DFT results

crystal; space group; case; theory; result
BaBiO3; Pm-3m; at 4 GPa; OFR2; density of states within about 0.2 eV of the Fermi energy 0.154 states/eV per atom
zirconium titanium selenide ZrTi3Se8; R-3m; -; r²SCAN+rVV10; maximum ρλ over the transport axes 638 ×10⁻¹⁶ Ω m²